Formula; Symmetry; System; Method; Remark; Energy of substitution [eV]
monoclinic ordered In0.25Al0.75N; P21, monoclinic; N-site Si (SiN) (site 1 of 4), 1 in 16; DFT (LDA); doubtful: it includes the strain energy of another functional's geometry; 7.8
monoclinic strontium metaniobate; -; O-site Se (SeO) (site 5 of 6), 1 in 24; MACE-MPA-0+D3(BJ) (machine-learned potential); -; 4.7
tetragonal ThSiSe; I4/mmm, tetragonal; Si-site In (InSi), 1 in 10; r²SCAN+rVV10; doubtful; 0.4
lithium niobate-type zinc metagermanate; -; Ge-site Fe (FeGe), 1 in 8; optPBE-vdW; doubtful: it includes the strain energy of another functional's geometry; 1.6
Sb4Te3; R-3m; Mg substituting for Sb (6-fold site), 1 in 16; DFT-PBEsol; -; -1.4
monoclinic ordered InP0.125As0.875; Cm, monoclinic; In-site Pb (PbIn) (site 5 of 8), 1 in 16; OFR2; doubtful: it includes the strain energy of another functional's geometry; 1.3
Ca6MoO8; I4/mmm; In substituting for Ca, 1 in 12; WC; doubtful: it includes the strain energy of another functional's geometry; 4.4
orthorhombic SrIr2B2; Fddd, orthorhombic; B-site C (CB), 1 in 12; r²SCAN+SOC; doubtful: it includes the strain energy of another functional's geometry; 1.7
monoclinic BaPtP2; P2/m, monoclinic; Pt-site Cu (CuPt), 1 in 8; DFT-HSE06; -; 2.2
cubic Nb3Mo; Fm-3m, cubic; Mo-site vanadium, 1 in 8; r²SCAN+rVV10; -; 0.4
BaGaP2O8; P-3; C substituting for P, 1 in 6; DFT-PBEsol; -; 6.0
monoclinic ordered Hf0.5Ti0.5Ge0.25Si1.75; C2, monoclinic; Ge-site Zn (ZnGe), 1 in 4; PET-OMAD-S (machine-learned potential); -; 0.8
tetragonal ScRh2NiB; P4/mmm, tetragonal; Rh-site Ru (RuRh), 1 in 12; r²SCAN+rVV10; -; 0.8
trigonal TiSnTaSe6; P3m1, trigonal; Se-site I (ISe) (site 6 of 6), 1 in 24; HSE06+D3(BJ); -; -0.2
orthorhombic Ta5Mo3; Pmm2, orthorhombic; Mo-site W (WMo) (next to 2 Mo and 6 Ta), 1 in 12; optB88-vdW; doubtful: it includes the strain energy of another functional's geometry; 0.2
1T-platinum diselenide; -; Pt-site Ta (TaPt), 1 in 18; DFT-HSE06; doubtful: it includes the strain energy of another functional's geometry; -0.3